Simulation summary

Calculations on Tl3Cu2PdBr8 (P-3m1) with r²SCAN+U+rVV10 yield a Tl 6s orbital occupancy per atom of 2.0, a DOS-weighted average of E − E_F over occupied Tl 6s states of -4.38 eV, a Tl 6p orbital occupancy per atom of 0.8, a Cu 3d orbital occupancy per atom of 9.7, a DOS-weighted average of E − E_F over occupied Cu 3d states of -2.64 eV and a Pd 4d orbital occupancy per atom of 8.8.
With DFT-HSE06, we obtain for Fr2KCrF6 (Fm-3m) a calculated VBM–CBM gap of 5.87 eV.
With r²SCAN+rVV10 with HSE06 band edges, we obtain for Ti(0001) [P63/mmc] on InAs(111)A [F-43m] (remark: this method failed a lab check: a barrier's change between two metals on one substrate) a Φ_Bn of 0.0182 eV and a Φ_Bp of 0.273 eV.
Calculations on Sr2PdIn6 (P-3m1) with DFT-r2SCAN yield an average atomic basin volume of strontium from Bader analysis of 20.5 Å^3, an average atomic basin volume of palladium from Bader analysis of 24.7 Å^3 and an average atomic basin volume of indium from Bader analysis of 28.5 Å^3.
With DFT-r2SCAN, we obtain for ordered Zr0.5Ti0.5Nb2 (P2/m) a Zr 4d orbital occupancy per atom of 3.1, a DOS-weighted average of E − E_F over occupied Zr 4d states of -1.62 eV, a Ti 3d orbital occupancy per atom of 2.7, a DOS-weighted average of E − E_F over occupied Ti 3d states of -1.18 eV, a Nb 4d orbital occupancy per atom of 4.3 and a DOS-weighted average of E − E_F over occupied Nb 4d states of -1.63 eV.
Calculations on ZnMn(CO3)2 (R-3) (temp. 600 K) with r²SCAN+U yield a frequency below which phonons contribute 50% of κ_L of 91 cm-1 and a frequency below which phonons contribute 90% of κ_L of 248 cm-1.
With r²SCAN shifted to the HSE06 gap, we obtain for Ba(NH2)2 (I41/amd) a direct optical absorption onset E_onset at 1 μm⁻¹ of 3.58 eV, a calculated excess of the optical onset over the energy gap of 0.12 eV, a direct optical absorption onset E_onset at 10 μm⁻¹ of 5.54 eV, a linear absorption coefficient (direct transitions, 589 nm) of 0.00 per μm and an ideal solar conversion efficiency of a 0.5 micron thick PV cell without phonon-assisted absorption of 0.9 %.
Calculations on TiNiIrPt (Pmmm) with DFT-r2SCAN yield a d(log moment)/d(log volume) of 1.97 and a hydrostatic bulk modulus of 257 GPa.
Calculations on TaVAl2 (P4/mmm) with DFT-r2SCAN yield a bare Drude plasma energy of 3.97 eV, a lowest principal unscreened plasma frequency of 2.90 eV, an energy of the lowest-lying plasmon of 17.12 eV, a plasmonic figure of merit −ε′/ε″ at 633 nm of 0.35, an opaque-surface solar absorptance α_sol of 38 % and a VLT (10 nm film) of 26 %.
With DFT-r2SCAN, we obtain for RuWO5 (C2/c) (constrained to the TaWO5 lattice) an average nearest-neighbor distance ⟨d_NN⟩ of 1.882 Å and an average of the 5 shortest interatomic distances from the Ru site of 1.997 Å.
Calculations on Rb2ZrClBr5 (I4mm) with DFT-HSE06 yield a calculated minimum direct band gap of 3.958 eV and an optical transition energy (median) of 9.096 eV.
With DFT-PBEsol, we obtain for YPd2As2 (P-3m1) an electronic DOS in a window of about ±0.2 eV centered on the Fermi energy of 0.590 states/eV per atom, a Hill-averaged shear modulus G_H of 37.99 GPa, a Hill-averaged Young's modulus of 102.4 GPa, a c11 of 166.1 GPa, a c12 of 85.33 GPa and a c13 of 88.82 GPa.
Calculations on In2GaP2Sb (I-4m2) with LAK yield a m_e* of 0.08 m_e.
Calculations on ordered InP0.25As0.75 (Amm2) with B3PW91 yield a calculated minimum direct band gap of 0.780 eV.
Calculations on TeSO6 (R-3) with PET-MAD-S 1.6 (machine-learned potential) (remark: without LO-TO splitting) yield a highest Γ-point phonon frequency of 815 cm-1.
With DFT-r2SCAN, we obtain for Cr3Rh13 (Amm2) an average atomic basin volume of chromium from Bader analysis of 9.9 Å^3 and an average atomic basin volume of rhodium from Bader analysis of 14.5 Å^3.
With DFT-r2SCAN, we obtain for RaZnCm2S5 (I4/mcm) a formation energy relative to the convex hull of 24 meV/atom, a cohesive energy of 4.81 eV/atom, a ρ_calc of 7.44 g cm⁻³, a total magnetic moment of 0.00 μB per formula unit and a ΔH_f (incl. SOC) of -1.985 eV/atom.
Calculations on Te substituting for Zn in ZnGeO3 (Pnma) (1 in 8) with DFT-r2SCAN yield a lattice constant a of 5.514 Å, a b-axis length of 7.780 Å, a c lattice constant of 4.988 Å, a mean distance between the dopant and its 4 nearest neighbours of 2.009 Å and a volumetric strain based on volume per atom of 13.81 %.
With r²SCAN+rVV10, we obtain for the (001) surface of AlPSe3S (P1) (ending in half a plane of P over 2 Se, from the bulk band edges) a VBM depth below vacuum of 6.22 eV.
With DFT-r2SCAN, we obtain for Sr3Au4Zn4 (Immm) a total DOS at the Fermi energy calculated with SOC of 0.48 per eV per atom.
With r²SCAN+rVV10, we obtain for RbAc2AlS5 (I4/mcm) an electric field gradient (EFG) V_zz at rubidium nuclei of -3.57 ×10²¹ V/m², a η of the EFG at Rb of 0.00, a magnitude of C_Q(Rb) of 11.5 MHz, a highest nuclear quadrupole resonance frequency of rubidium of 5.77 MHz, an electric field gradient (EFG) V_zz at aluminum nuclei of -1.35 ×10²¹ V/m² and a η of the EFG at Al of 0.00.
Calculations on GeSi2 (P-3m1) (under 1.5 GPa pressure) with ωB97X yield a calculated minimum direct band gap of 6.242 eV.
Calculations on PtOF2 (Pca21) with r²SCAN+rVV10 yield an atomic volume of 11.3 Å^3/atom.
Calculations on a Ni_Zr center in Ruddlesden-Popper Ba2ZrO4 (I4/mmm) with r²SCAN with HSE06 band edges (remark: further charges may be stable) yield a trap level E_t − E_v (0/-) of 1.60 eV, a trap depth E_c − E_t (0/-) of 3.00 eV, a trap level E_t − E_v (-/2-) of 2.16 eV and a trap depth E_c − E_t (-/2-) of 2.44 eV.
Calculations on the (210) surface of Zn2Ti3O8 (P4332) (ending in O over Zn and TiO3, from the bulk band edges) with DFT-r2SCAN yield a VBM depth below vacuum of 7.62 eV.
With r²SCAN+rVV10, we obtain for C10H18CuN6S2 (P-1) a calculated lowest direct bandgap of 1.26 eV.
Calculations on hole transport in HoAs (Fm-3m) with r²SCAN with spin–orbit coupling (remark: The undoped crystal's own electrons and holes change the coefficient by 10 μV/K or more up to 10²⁰ per cm³ at 300 K, up to 10²¹ at 600 K and up to 10²¹ at 900 K, and the second set's often at heavier doping and lower temperature too. Those values, of which some even have their sign reversed, hang on the overlap, and on giving electrons and holes the same relaxation time. r2SCAN can close a real gap. In the DFT code and without spin-orbit coupling, HSE06 gives these bands no gap) yield a (S²σ/τ)_max at T = 300 K of 0.92 ×10¹⁰ W/(m K² s), a (S²σ/τ)_max at T = 600 K of 3.4 ×10¹⁰ W/(m K² s) and a (S²σ/τ)_max at T = 900 K of 6.8 ×10¹⁰ W/(m K² s).
With DFT-r2SCAN, we obtain for MnAu6Ga2 (C2/c) a magnitude of the spin contribution to the manganese magnetic moment in the presence of SOC of 4.22 μB and a net spin magnetic moment including spin–orbit interaction of 4.33 μB per formula unit.
Calculations on a TiAl(110) [P4/mmm]/NaErS2(10-14) [R-3m] stack with r²SCAN+rVV10 yield a closest atomic contact across the interface of 2.50 Å and a dipole potential step across the interface of 0.92 eV.
With DFT-PBEsol, we obtain for BaCuPF (P4/nmm) (on the lattice of BaMnPF) a lowest zone-center optical phonon frequency (negative if imaginary) of 82.55 cm-1.
Calculations on Ba6RhP2Cl3 (C2/m) with r²SCAN+rVV10 yield a hole effective mass along a direction 12° from [10−1] of 4.3 m_e, a hole mass along the b-axis of 6.6 m_e and a hole effective mass along a direction 12° from [101] of 18 m_e.
Calculations on CsGa3S5 (P21/c) (temp. 300 K) with r²SCAN+rVV10 yield an a-axis κ_ph within one 100 nm crystallite of 0.44 W/(m K), a single-grain lattice thermal conductivity κ_l (b axis, 100 nm grain) of 0.78 W/(m K) and a lattice thermal conductivity along the c axis within a single 100 nm grain of 1.0 W/(m K).